ZrAlO glass (atomic ratio Zr:Al:O = 18.2:18.2:63.6), point defect H_{i}, mean across sites by r2SCAN (remark: the same calculation in HSE06 failed its lab check; a learned potential made the glass) → charge-state transition level (1+/0) referenced to the VBM 3.68 eV, charge-state transition level (0/1-) referenced to the VBM 2.08 eV, charge-state transition level (1+/1-) referenced to the VBM 2.88 eV
tetragonal GaMg2AgTe4 in I-42m, point defect V_{Ag} by HSE06 (remark: further charges may be stable) → charge-state transition level (0/1-) referenced to the VBM 0.08 eV, charge-state transition level (0/1-) under the CBM 2.10 eV
Gd2S3-type yttrium oxide, point defect C_{O}, 4c site (0.13, 0.25, 0.78) by DD-RSH-CAM (remark: further charges may be stable) → charge-state transition level (1-/2-) referenced to the VBM 4.22 eV, charge-state transition level (1-/2-) under the CBM 1.16 eV
chalcopyrite magnesium silicon phosphide in I-42d, point defect Si_{Mg} by r2SCAN with HSE06 band edges (remark: further charges may be stable) → charge-state transition level (2+/1+) referenced to the VBM 1.27 eV, charge-state transition level (2+/1+) under the CBM 0.73 eV, charge-state transition level (1+/0) referenced to the VBM 1.64 eV, charge-state transition level (1+/0) under the CBM 0.36 eV
chalcopyrite cadmium tin phosphide in I-42d, point defect In_{Cd} by HSE06 (remark: further charges may be stable) → charge-state transition level (1+/0) referenced to the VBM 1.20 eV, charge-state transition level (1+/0) under the CBM 0.00 eV
tetragonal GeSi3 in P-4m2, point defect V_{Ge} by r2SCAN with HSE06 band edges → charge-state transition level (0/1-) referenced to the VBM 0.71 eV, charge-state transition level (0/1-) under the CBM 0.22 eV
SrCa3O4 in Pm-3m, F on O's site, site 3d at 0.5 0 0 by r2SCAN with HSE06 band edges → charge-state transition level (1+/0) referenced to the VBM 5.00 eV, charge-state transition level (1+/0) under the CBM 0.03 eV
cubic Zn3CdTe4 in P-43m, point defect V_{Te} by r2SCAN+rVV10 with HSE06 band edges → charge-state transition level (2+/0) referenced to the VBM 0.73 eV, charge-state transition level (2+/0) under the CBM 1.31 eV, charge-state transition level (0/2-) referenced to the VBM 1.53 eV, charge-state transition level (0/2-) under the CBM 0.51 eV
MoTe2 in P-6m2, Mo on Te's site, site 2g at 0 0 0.24 by HSE06 (remark: further charges may be stable) → charge-state transition level (2+/1+) referenced to the VBM 0.15 eV, charge-state transition level (2+/1+) under the CBM 1.12 eV, charge-state transition level (1+/0) referenced to the VBM 0.21 eV, charge-state transition level (1+/0) under the CBM 1.07 eV, charge-state transition level (0/1-) referenced to the VBM 0.75 eV, charge-state transition level (0/1-) under the CBM 0.53 eV
monoclinic BiSb3Te6 in Cm, point defect V_{Bi} by r2SCAN+rVV10 with HSE06 band edges → charge-state transition level (0/1-) referenced to the VBM 0.00 eV, charge-state transition level (0/1-) under the CBM 0.52 eV, charge-state transition level (1-/2-) referenced to the VBM 0.00 eV, charge-state transition level (1-/2-) under the CBM 0.51 eV, charge-state transition level (2-/3-) referenced to the VBM 0.01 eV, charge-state transition level (2-/3-) under the CBM 0.51 eV
CuPt-ordered GaInP2 in R3m, point defect P_{i} by r2SCAN with HSE06 band edges → charge-state transition level (1+/0) referenced to the VBM 0.58 eV, charge-state transition level (1+/0) under the CBM 0.90 eV, charge-state transition level (0/1-) referenced to the VBM 1.08 eV, charge-state transition level (0/1-) under the CBM 0.41 eV
HfSnSi2O7 in C2, Nb on Hf's site by r2SCAN with HSE06 band edges → charge-state transition level (1+/0) referenced to the VBM 2.05 eV, charge-state transition level (0/1-) referenced to the VBM 2.80 eV, charge-state transition level (1-/2-) referenced to the VBM 3.27 eV, charge-state transition level (1-/2-) under the CBM 0.89 eV
M-yttrium tantalate, point defect F_{O}, on the 8f position with (x, y, z) = (0.16, 0.29, 0.66) by HSE06 → charge-state transition level (1+/0) referenced to the VBM 4.77 eV, charge-state transition level (1+/0) under the CBM 0.95 eV, charge-state transition level (0/1-) referenced to the VBM 4.97 eV, charge-state transition level (0/1-) under the CBM 0.74 eV
alpha-quartz silica, S_{O}-K_{i} associate by HSE06 (remark: S_O–K_i(+1) is lower with its parts further apart; the host may rearrange around S_O–K_i(-1)) → charge-state transition level (1+/1-) referenced to the VBM 6.25 eV, charge-state transition level (1+/1-) under the CBM 1.53 eV
CuHg2GaS4 in I-4, F on S's site by r2SCAN with HSE06 band edges (remark: further charges may be stable) → charge-state transition level (1+/1-) referenced to the VBM 0.91 eV, charge-state transition level (1+/1-) under the CBM 0.07 eV
tetragonal Hf2ON2 in I4/mmm, point defect V_{N} by r2SCAN with HSE06 band edges (remark: further charges may be stable) → charge-state transition level (3+/2+) referenced to the VBM 0.52 eV, charge-state transition level (3+/2+) under the CBM 2.50 eV, charge-state transition level (2+/1+) referenced to the VBM 1.15 eV, charge-state transition level (2+/1+) under the CBM 1.88 eV, charge-state transition level (1+/0) under the CBM 0.04 eV
orthorhombic Zn2BaSi2O7 in Cmcm, point defect V_{Ba} by HSE06 → charge-state transition level (0/1-) referenced to the VBM 1.00 eV, charge-state transition level (0/1-) under the CBM 4.26 eV, charge-state transition level (1-/2-) referenced to the VBM 1.13 eV, charge-state transition level (1-/2-) under the CBM 4.14 eV
tetragonal Cd3HgTe4 in P-4m2, point defect F_{Te}, Wyckoff site 2g, x = 0, y = 0.5, z = 0.13 by r2SCAN+rVV10 with HSE06 band edges → charge-state transition level (1+/1-) referenced to the VBM 0.77 eV, charge-state transition level (1+/1-) under the CBM 0.34 eV
zinc-blende indium phosphide in F-43m, point defect W_{In} by r2SCAN+rVV10 with HSE06 band edges → charge-state transition level (2+/1+) referenced to the VBM 0.02 eV, charge-state transition level (2+/1+) under the CBM 1.39 eV, charge-state transition level (1+/0) referenced to the VBM 1.14 eV, charge-state transition level (1+/0) under the CBM 0.28 eV
β-Mo2NdRbO8, point defect F_{O}, crystallographic site 8d, x/a = 0.23, y/b = 0.41, z/c = 0.68 by HSE06 (remark: 4f levels left out) → charge-state transition level (1+/0) referenced to the VBM 3.83 eV, charge-state transition level (1+/0) under the CBM 1.30 eV
amorphous ZrSiO4, W on Zr's site, mean over sites by HSE06 (remark: this method failed its lab check; a learned potential made the glass) → charge-state transition level (2+/1+) referenced to the VBM 2.74 eV, charge-state transition level (2+/1+) under the CBM 2.83 eV, charge-state transition level (1+/0) referenced to the VBM 3.70 eV, charge-state transition level (1+/0) under the CBM 1.87 eV, charge-state transition level (0/1-) referenced to the VBM 4.61 eV, charge-state transition level (0/1-) under the CBM 0.96 eV
scheelite-type dysprosium niobate, vanadium incorporated on the niobium sublattice by HSE06 (remark: further charges may be stable; 4f levels left out) → charge-state transition level (2+/0) referenced to the VBM 0.80 eV, charge-state transition level (2+/0) under the CBM 4.65 eV, charge-state transition level (0/1-) referenced to the VBM 3.37 eV, charge-state transition level (0/1-) under the CBM 2.08 eV, charge-state transition level (1-/2-) referenced to the VBM 3.77 eV, charge-state transition level (1-/2-) under the CBM 1.69 eV
monoclinic zirconia in P21/c, C_{O}-Cl_{O} associate by PBE0 (remark: the host may rearrange around C_O–Cl_O(+7); C_O–Cl_O(+7) may not be converged; a level of C_O–Cl_O may be missing) → charge-state transition level (7+/4+) referenced to the VBM 2.85 eV
delafossite copper gallium oxide in R-3m, point defect Ga_{Cu} by HSE06 (remark: further charges may be stable) → charge-state transition level (2+/1+) referenced to the VBM 0.34 eV, charge-state transition level (2+/1+) under the CBM 2.11 eV, charge-state transition level (1+/0) referenced to the VBM 1.16 eV, charge-state transition level (1+/0) under the CBM 1.29 eV
ZrSnF6 in P2/c, interstitial H by DD-RSH-CAM (remark: further charges may be stable) → charge-state transition level (1+/1-) referenced to the VBM 4.10 eV, charge-state transition level (1+/1-) under the CBM 2.48 eV
monoclinic ZrCu2Na2S4 in C2/m, point defect V_{S}, lattice site 4i, frac. coords [0.2, 0, 0.2] by HSE06 (remark: further charges may be stable) → charge-state transition level (2+/0) referenced to the VBM 0.67 eV, charge-state transition level (2+/0) under the CBM 0.06 eV
rhombohedral tricalcium tungstate (Ca3WO6) in R-3, point defect C_{O}, on the 18f position with (x, y, z) = (0.03, 0.19, 0.4) by HSE06 (remark: further charges may be stable) → charge-state transition level (0/2-) referenced to the VBM 3.55 eV, charge-state transition level (0/2-) under the CBM 1.33 eV
dolomite calcium magnesium carbonate in R-3, point defect V_{O} by HSE06 → charge-state transition level (2+/1+) referenced to the VBM 2.40 eV, charge-state transition level (2+/1+) under the CBM 4.81 eV, charge-state transition level (1+/0) referenced to the VBM 2.75 eV, charge-state transition level (1+/0) under the CBM 4.46 eV, charge-state transition level (0/1-) referenced to the VBM 6.07 eV, charge-state transition level (0/1-) under the CBM 1.14 eV
orthorhombic HgCu2SiS4 in Pmn21, point defect H_{i} by r2SCAN with HSE06 band edges → charge-state transition level (1+/1-) referenced to the VBM 1.20 eV, charge-state transition level (1+/1-) under the CBM 0.43 eV
alpha-SnSe in Pnma, In on Sn's site by r2SCAN+rVV10 with HSE06 band edges (remark: further charges may be stable) → charge-state transition level (0/1-) referenced to the VBM 0.18 eV, charge-state transition level (0/1-) under the CBM 0.86 eV
Lu2O2(O2) in C2/m, O vacancy, site 4i at 0.4 0 0.55 by DD-RSH-CAM → charge-state transition level (0/1-) referenced to the VBM 4.06 eV, charge-state transition level (0/1-) under the CBM 3.48 eV, charge-state transition level (1-/2-) referenced to the VBM 4.36 eV, charge-state transition level (1-/2-) under the CBM 3.17 eV, charge-state transition level (2-/3-) referenced to the VBM 4.48 eV, charge-state transition level (2-/3-) under the CBM 3.06 eV
tetragonal AlZn2CuSe4 in I-42m, point defect V_{Cu} by r2SCAN with HSE06 band edges → charge-state transition level (0/1-) referenced to the VBM 0.11 eV, charge-state transition level (0/1-) under the CBM 2.13 eV